Computed values

With DFT (r2SCAN), we obtain for CdSiSe$_{2}$S in C222$_{1}$ a binding energy of the indirect exciton with the ions' screening of 0.0559 eV, a binding energy of the lowest exciton with the ions' screening of 0.0559 eV, a radius of the lowest exciton with the ions' screening of 15.7 Å, a share by which the ions weaken the lowest exciton's binding of 42 % and a phonon energy under which nine tenths of the ions' screening lies of 60 meV.